Crystal & Symmetry & System & Functional & Remark & Result & measured \\
\hline
hexagonal close-packed aluminum & - & -1.6% uniaxial strain parallel to [0001] & r²SCAN & - & c-axis length 4.557 angstrom; ρ 2.843 g/cm3 & unstrained Al (cubic, Fm-3m): density 2.7 g/cm³ (293 K) \\
Pd8SeS & P-4 & +1.6% uniaxial strain along [100] & r²SCAN & - & c-axis length 5.616 angstrom; ρ 10.33 g/cm3; average nearest-neighbour interatomic distance 2.413 angstrom; smallest first-neighbour distance of selenium 2.460 angstrom; maximum first-shell Se–neighbour separation r$_{max}$ 2.540 angstrom; ⟨ε$_⊥$⟩ -0.575 % & - \\
hexagonal BN (boron nitride) & P$\bar{6}$m2 & +1.5% uniaxial strain parallel to [0001] & r2SCAN+rVV10 & doubtful & c-axis length 6.604 angstrom & unstrained BN (α, hexagonal, P-6m2): a = 2.504, c = 6.661 Å \\
rhombohedral Sn$_2$Ge$_3$SSe$_4$ & R3m & (10$\bar{1}$0) biaxial strain, ε = +2.4% & HSE & - & c-axis length 54.06 angstrom; ρ 5.301 g/cm3; average nearest-neighbour interatomic distance 2.662 angstrom; smallest first-neighbour distance of selenium 2.622 angstrom; maximum first-shell Se–neighbour separation r$_{max}$ 3.171 angstrom; out-of-plane strain normal to (10$\bar{1}$0) -1.679 % & - \\
tetragonal Au$_2$MgMnN$_2$Ni$_4$ & I4/mmm, tetragonal & (100) biaxial strain, ε = -1% & r²SCAN & not the ground state & c-axis length 7.954 angstrom; ρ 10.51 g/cm3; average nearest-neighbour interatomic distance 2.078 angstrom; smallest first-neighbour distance of nitrogen 1.898 angstrom; maximum first-shell N–neighbour separation r$_{max}$ 2.079 angstrom; out-of-plane strain normal to (100) 0.935 % & - \\
4Hb-tantalum diselenide & - & (10$\bar{1}$0) biaxial strain, ε = +2.4% & r2SCAN+D3(BJ) & - & c-axis length 25.82 angstrom; ρ 8.232 g/cm3; average nearest-neighbour interatomic distance 2.588 angstrom; smallest first-neighbour distance of selenium 2.586 angstrom; maximum first-shell Se–neighbour separation r$_{max}$ 2.614 angstrom; out-of-plane strain normal to (10$\bar{1}$0) -0.795 % & unstrained TaSe2 (2H, P63/mmc): density 8.669 g/cm³; unstrained TaSe2 (4H(b), P63/mmc): a = 3.46, c = 25.18 Å \\
hexagonal Hf$_3$PdCu$_2$Zn$_3$ & P$\bar{6}$2m & - & GGA-PBEsol & doubtful & c-axis length 3.174 angstrom & - \\